DFT results

## AlV₆W (Pm3̄, cubic)
DFT (r2SCAN) results
interband imaginary permittivity ε″ at 0.5 eV: 132
interband imaginary permittivity ε″ at 0.75 eV: 102
interband imaginary permittivity ε″ at 1 eV: 73
interband imaginary permittivity ε″ at 1.25 eV: 52
interband imaginary permittivity ε″ at 1.5 eV: 42
interband imaginary permittivity ε″ at 2 eV: 27

## ZrAg3 (Pmmn)
DFT (r2SCAN) results
interband imaginary permittivity ε″ at 3 eV: 8.7
interband imaginary permittivity ε″ at 5 eV: 8.7

## AuNi₃Sn₄Y₂ (P4̄m2, tetragonal)
DFT (r2SCAN) results
interband imaginary permittivity ε″ at 3 eV: 12
interband imaginary permittivity ε″ at 5 eV: 8.9

## beta-HNb
DFT (r2SCAN) results
interband imaginary permittivity ε″ at 0.5 eV: 30
interband imaginary permittivity ε″ at 0.75 eV: 31
interband imaginary permittivity ε″ at 1 eV: 31
interband imaginary permittivity ε″ at 1.25 eV: 28
interband imaginary permittivity ε″ at 1.5 eV: 24
interband imaginary permittivity ε″ at 2 eV: 21

## YAu4In (Cmmm)
DFT (r2SCAN) results
interband imaginary permittivity ε″ at 0.5 eV: 47
interband imaginary permittivity ε″ at 0.75 eV: 47
interband imaginary permittivity ε″ at 1 eV: 44
interband imaginary permittivity ε″ at 1.25 eV: 34
interband imaginary permittivity ε″ at 1.5 eV: 27
interband imaginary permittivity ε″ at 2 eV: 20

## AgNZr₃ (Cmcm, orthorhombic)
DFT (r2SCAN) results
interband imaginary permittivity ε″ at 3 eV: 11
interband imaginary permittivity ε″ at 5 eV: 8.1

## Au₆In₄Sr (P6̄, hexagonal)
DFT (r2SCAN) results
interband imaginary permittivity ε″ at 0.5 eV: 143
interband imaginary permittivity ε″ at 0.75 eV: 87
interband imaginary permittivity ε″ at 1 eV: 49
interband imaginary permittivity ε″ at 1.25 eV: 33
interband imaginary permittivity ε″ at 1.5 eV: 21
interband imaginary permittivity ε″ at 2 eV: 12

## Ag₇LaZn₅ (Imm2, orthorhombic)
DFT (r2SCAN) results
interband imaginary permittivity ε″ at 0.5 eV: 123
interband imaginary permittivity ε″ at 0.75 eV: 77
interband imaginary permittivity ε″ at 1 eV: 55
interband imaginary permittivity ε″ at 1.25 eV: 33
interband imaginary permittivity ε″ at 1.5 eV: 21
interband imaginary permittivity ε″ at 2 eV: 12

## As₂AuPdSr₂ (P6̄m2, hexagonal)
DFT (r2SCAN) results
interband imaginary permittivity ε″ at 3 eV: 7.8
interband imaginary permittivity ε″ at 5 eV: 5.9

## Ga₆IrSr₂ (P3̄m1, trigonal)
DFT (r2SCAN) results
interband imaginary permittivity ε″ at 0.5 eV: 71
interband imaginary permittivity ε″ at 0.75 eV: 53
interband imaginary permittivity ε″ at 1 eV: 49
interband imaginary permittivity ε″ at 1.25 eV: 49
interband imaginary permittivity ε″ at 1.5 eV: 38
interband imaginary permittivity ε″ at 2 eV: 19

## CuMg₄Rh₃ (I4/mmm, tetragonal)
DFT (r2SCAN) results
interband imaginary permittivity ε″ at 0.5 eV: 33
interband imaginary permittivity ε″ at 0.75 eV: 47
interband imaginary permittivity ε″ at 1 eV: 34
interband imaginary permittivity ε″ at 1.25 eV: 30
interband imaginary permittivity ε″ at 1.5 eV: 24
interband imaginary permittivity ε″ at 2 eV: 16

## WC-type NV (P6̄m2, hexagonal)
DFT (r2SCAN) results
interband imaginary permittivity ε″ at 3 eV: 26
interband imaginary permittivity ε″ at 5 eV: 12

## CoFe₅Pt₂ (I4/mmm, tetragonal)
DFT (r2SCAN) results
interband imaginary permittivity ε″ at 3 eV: 15
interband imaginary permittivity ε″ at 5 eV: 6.2

## Al₉CaFe₂ (P6/mmm, hexagonal)
DFT (r2SCAN) results
interband imaginary permittivity ε″ at 3 eV: 22
interband imaginary permittivity ε″ at 5 eV: 7.2

## DyZn₂ (Imma, orthorhombic)
DFT (r2SCAN) results
interband imaginary permittivity ε″ at 0.5 eV: 60
interband imaginary permittivity ε″ at 0.75 eV: 56
interband imaginary permittivity ε″ at 1 eV: 39
interband imaginary permittivity ε″ at 1.25 eV: 24
interband imaginary permittivity ε″ at 1.5 eV: 21
interband imaginary permittivity ε″ at 2 eV: 13

## Co4InS8 (F-43m)
DFT (r2SCAN) results
interband imaginary permittivity ε″ at 3 eV: 9.5
interband imaginary permittivity ε″ at 5 eV: 4.9